## Mg2SnF6 [P-31m], at 300 K
r2SCAN meta-GGA results
100 × F_cubic/F_harmonic at classical thermal displacements: 21
four-phonon percentage of the total scattering rate of heat-carrying phonons: 15
percentage contribution of tunneling to thermal conductivity: 26

## ScWN3 (scandium tungsten nitride) [P2_1/m], temperature: 300 K
r2SCAN meta-GGA results
100 × F_cubic/F_harmonic at classical thermal displacements: 13
four-phonon percentage of the total scattering rate of heat-carrying phonons: 3
percentage contribution of tunneling to thermal conductivity: 1

## Na6O(SO4)2 [Fm-3m], temperature: 300 K
r2SCAN meta-GGA results
100 × F_cubic/F_harmonic at classical thermal displacements: 15
four-phonon percentage of the total scattering rate of heat-carrying phonons: 22
percentage contribution of tunneling to thermal conductivity: 14

## SrPtRuO6 [P312], at 300 K
r2SCAN meta-GGA results
100 × F_cubic/F_harmonic at classical thermal displacements: 16
four-phonon percentage of the total scattering rate of heat-carrying phonons: 6
percentage contribution of tunneling to thermal conductivity: 4

## Al2SeS2 [I4_1md], temperature: 300 K
r²SCAN+rVV10 results
100 × F_cubic/F_harmonic at classical thermal displacements: 17
four-phonon percentage of the total scattering rate of heat-carrying phonons: 17
percentage contribution of tunneling to thermal conductivity: 2

## Hg2Ge2AsP3 [C2], temperature: 300 K
r2SCAN meta-GGA results
100 × F_cubic/F_harmonic at classical thermal displacements: 18
four-phonon percentage of the total scattering rate of heat-carrying phonons: 21
percentage contribution of tunneling to thermal conductivity: 3

## CaV2O(PO4)2 [Pnma], temperature: 600 K
r²SCAN+U results
100 × F_cubic/F_harmonic at classical thermal displacements: 19
four-phonon percentage of the total scattering rate of heat-carrying phonons: 32
percentage contribution of tunneling to thermal conductivity: 62

## wurtzite cadmium selenide, temperature: 300 K
r²SCAN+rVV10 results
100 × F_cubic/F_harmonic at classical thermal displacements: 24
four-phonon percentage of the total scattering rate of heat-carrying phonons: 45
percentage contribution of tunneling to thermal conductivity: 1

## Ba6PtS5 [C2/m], at 300 K
r²SCAN+rVV10 results
100 × F_cubic/F_harmonic at classical thermal displacements: 20
four-phonon percentage of the total scattering rate of heat-carrying phonons: 6

## Sr2BiVO6 (strontium bismuth vanadium oxide) [Cmc2_1], temperature: 300 K
r2SCAN meta-GGA results
100 × F_cubic/F_harmonic at classical thermal displacements: 15
four-phonon percentage of the total scattering rate of heat-carrying phonons: 15
percentage contribution of tunneling to thermal conductivity: 18

## pyrochlore Tl2Mn2O7, temperature: 600 K
r²SCAN+U results
100 × F_cubic/F_harmonic at classical thermal displacements: 19
four-phonon percentage of the total scattering rate of heat-carrying phonons: 22
percentage contribution of tunneling to thermal conductivity: 42

## NdHo3S6 (neodymium holmium sulfide) [P2_1/m], temperature: 300 K
r2SCAN meta-GGA results
100 × F_cubic/F_harmonic at classical thermal displacements: 17
four-phonon percentage of the total scattering rate of heat-carrying phonons: 5
percentage contribution of tunneling to thermal conductivity: 6

## MnCr2O8 (manganese chromium oxide) [P-3], temperature: 600 K
r²SCAN+U+rVV10 results
100 × F_cubic/F_harmonic at classical thermal displacements: 22
four-phonon percentage of the total scattering rate of heat-carrying phonons: 20
percentage contribution of tunneling to thermal conductivity: 17

## LaAgOSe [P4/nmm], temperature: 300 K
r2SCAN meta-GGA results
100 × F_cubic/F_harmonic at classical thermal displacements: 18
four-phonon percentage of the total scattering rate of heat-carrying phonons: 14
percentage contribution of tunneling to thermal conductivity: 8

## Sr3P3N7 [P2/c], temperature: 600 K
r2SCAN meta-GGA results
100 × F_cubic/F_harmonic at classical thermal displacements: 18
four-phonon percentage of the total scattering rate of heat-carrying phonons: 13
percentage contribution of tunneling to thermal conductivity: 17

## AgPdF6 [P-1], at 300 K
r2SCAN meta-GGA results
100 × F_cubic/F_harmonic at classical thermal displacements: 19
four-phonon percentage of the total scattering rate of heat-carrying phonons: 13
percentage contribution of tunneling to thermal conductivity: 9

## BaCo3(P2O7)2 [P21/c], at 600 K
r²SCAN+U results
100 × F_cubic/F_harmonic at classical thermal displacements: 19
four-phonon percentage of the total scattering rate of heat-carrying phonons: 13
percentage contribution of tunneling to thermal conductivity: 38

## double perovskite Ca2ScNbO6, temperature: 300 K
r2SCAN meta-GGA results
100 × F_cubic/F_harmonic at classical thermal displacements: 15
four-phonon percentage of the total scattering rate of heat-carrying phonons: 10
percentage contribution of tunneling to thermal conductivity: 14

## CrSbSe [P213], at 300 K
r2SCAN meta-GGA results
100 × F_cubic/F_harmonic at classical thermal displacements: 17
four-phonon percentage of the total scattering rate of heat-carrying phonons: 4
percentage contribution of tunneling to thermal conductivity: 1

## BaMg2Sb2 (barium magnesium antimonide) [P-3m1], temperature: 600 K
r²SCAN+rVV10 results
100 × F_cubic/F_harmonic at classical thermal displacements: 28
four-phonon percentage of the total scattering rate of heat-carrying phonons: 20
percentage contribution of tunneling to thermal conductivity: 2

## NaBeAs (sodium beryllium arsenide) [P6_3/mmc], temperature: 300 K
r2SCAN meta-GGA results
100 × F_cubic/F_harmonic at classical thermal displacements: 17
four-phonon percentage of the total scattering rate of heat-carrying phonons: 32
percentage contribution of tunneling to thermal conductivity: 1

## ZnBeSe2 (zinc beryllium selenide) [Pmn2_1], temperature: 600 K
r2SCAN meta-GGA results
100 × F_cubic/F_harmonic at classical thermal displacements: 25
four-phonon percentage of the total scattering rate of heat-carrying phonons: 16
percentage contribution of tunneling to thermal conductivity: 1

## CaMgB14 (calcium magnesium boride) [Imma], temperature: 300 K
r2SCAN meta-GGA results
100 × F_cubic/F_harmonic at classical thermal displacements: 12
four-phonon percentage of the total scattering rate of heat-carrying phonons: 6
percentage contribution of tunneling to thermal conductivity: 2

## tavorite-type lithium cobalt fluorosulfate, temperature: 600 K
r²SCAN+U results
100 × F_cubic/F_harmonic at classical thermal displacements: 21
four-phonon percentage of the total scattering rate of heat-carrying phonons: 29
percentage contribution of tunneling to thermal conductivity: 33